{"compound": "Y₃Rh₂Ir", "space_group": "#164", "method": "r2SCAN", "⟨V_Bader⟩(Y) [Å3]": 14.2, "⟨V_Bader⟩(Rh) [Å3]": 24.5, "⟨V_Bader⟩(Ir) [Å3]": 27.9}
{"compound": "cubic antiperovskite Ca₃GeO", "method": "r2SCAN", "magnetic moment [μB per atom]": 0.00}
{"compound": "Hf₃Ti₂Se₁₀", "space_group": "#164", "method": "HSE06+D3(BJ)", "calculated widest gap in the density of states around EF [eV]": 0.597, "calculated HOMO-LUMO energy gap ΔEHL [eV]": 0.597}
{"compound": "YRuIrB2", "space_group": "I-4m2", "method": "r2SCAN", "D(EF) [per eV per atom]": 0.18}